First-principles data

Calculations on ScTm$_2$K$_3$Se$_6$ (space group C2/m) with r²SCAN+rVV10 (remark: 4f levels left out) yield a formation energy relative to the convex hull of 3 meV per atom and a D$_{calc}$ of 4.99 g/cc.
With r²SCAN+U, we obtain for Cr3O8 (space group Pnnm) a m*$_h$,∥c of 0.92 m₀, a hole effective mass along the b axis of 6.7 m₀ and a hole effective mass along a of 8.2 m₀.
With LDA, we obtain for NbS (space group P-6m2) (+2% biaxial strain in the (10-10) plane) a lowest zone-center optical phonon frequency (negative if imaginary) of 349.2 cm^-1.
Calculations on VCu$_4$O$_4$ (space group Pban) with r²SCAN+U yield a largest atomic magnetic moment of 0.89 μB, a J$_s$ of 0.00 T and an energy advantage of parallel spin alignment over the best alternative arrangement of -7 meV per magnetic atom.
With r²SCAN+rVV10, we obtain for Mg2InSb2 (space group P-3m1) a principal component of the electric field gradient at the magnesium site of 0.29 ×10²¹ V/m², an EFG asymmetry parameter η at the Mg site of 0.00, a Mg quadrupolar coupling constant C$_Q$ (absolute value) of 1.40 MHz, a maximum magnesium nuclear quadrupole resonance (NQR) frequency of 0.420 MHz, a principal component of the electric field gradient at the indium site of 1.30 ×10²¹ V/m² and an EFG asymmetry parameter η at the In site of 0.00.
Calculations on the PtNi$_7$Si$_8$(01-1) surface (space group P-1) (no spin) with r²SCAN+rVV10 yield a surface energy per unit area of 2.14 J/m2.
With r2SCAN, we obtain for Al$_4$RhLaGe$_2$ (space group P4/mmm) (remark: metallic, and in good metals electrons carry most of the heat) a K/G of 1.94, a speed of sound (longitudinal) of 5.54 km/s, a sound velocity v$_T$ (shear mode) of 3.06 km/s, a v$_m$ of 3.41 km/s, a T$_{Debye}$ of 383 K and a minimum lattice thermal conductivity κ$_{min}$ of 0.92 W/(m·K).
With a hydrogen-like model (on r²SCAN's band mass), we obtain for interstitial Cl in GaAlSbAs (space group R3m) (remark: a hydrogen-like estimate) an E$_C$ − E$_D$ of 0.01 eV and a depth of the deepest CTL from the closest band edge of 0.01 eV.
Calculations on Bi$_2$In$_5$Te (space group Cm) with r²SCAN+rVV10 yield a magnetic moment per atom of 0.00 Bohr magnetons per atom.
With r2SCAN, we obtain for SnInCu$_2$ (space group Amm2) a ΔH$_f$ of 0.05 eV atom⁻¹.
Calculations on the (011) surface of C4H12N2O10P2V2 (space group P21/c) (ending in O over H) with r²SCAN+U+rVV10 yield an outward relaxation of surface O atoms relative to the slab center of 0.09 Å.
With r²SCAN+rVV10, we obtain for NpCs$_2$O$_2$Se$_2$ (space group C2/m) a formation energy relative to the convex hull of 105 meV per atom, a cohesive energy of 4.67 eV atom⁻¹, a D$_{calc}$ of 5.70 g/cc and an E$_{form}$ (SOC) of -2.178 eV atom⁻¹.
With r²SCAN+rVV10, we obtain for Al$_2$AgTe$_3$I (space group Cm) a formation energy relative to the convex hull of 22 meV per atom, a cohesive energy of 3.29 eV atom⁻¹, a D$_{calc}$ of 4.86 g/cc and an E$_{form}$ (SOC) of -0.471 eV atom⁻¹.
Calculations on Na$_{3}$PuCl$_{8}$ (space group P2, No. 3) with r²SCAN+U yield a formation energy relative to the convex hull of 83 meV per atom and a D$_{calc}$ of 2.76 g/cc.
Calculations on CdBeGe$_2$As$_4$ (space group I-4) (-1% uniaxial strain along [001]) with PET-OMat-S (machine-learned potential) yield a lowest zone-center optical phonon frequency (negative if imaginary) of 65.06 cm^-1.
Calculations on a neutral N vacancy in SiB$_2$N$_3$ (space group P-6) with r2SCAN yield a M$_{tot}$(with vacancy) − M$_{tot}$(pristine) of 1 μB.